Task: estimate the r²SCAN+U result for VBa2O4 (P21/c).
Answer: bulk over shear modulus 2.10, longitudinal sound speed 4.60 km/s, transverse sound speed 2.48 km/s, mean sound speed 2.77 km/s, Debye temperature 319 K and minimum lattice thermal conductivity 0.79 W/(m K)

Task: estimate the r²SCAN+U shifted to the HSE06 gap result for manganotantalite (manganese(II) tantalate).
Answer: refractive index at long wavelengths 2.19, electronic permittivity 4.80, refractive index at 589 nm 2.26, birefringence at long wavelengths 0.056, birefringence at 589 nm 0.067 and Abbe number 21
Experiment gives it a size of the birefringence of 0.15 (manganotantalite, single crystal, at 589 nm).

Task: estimate the r²SCAN result for Cr4VSb5 (P63/mmc).
Answer: shear modulus 52 GPa and Young's modulus 128 GPa

Q: What does r²SCAN, from the optical spectrum give for Sc6N5 (C2/m)?
A: The plasma energy of the free electrons is 3.03 eV.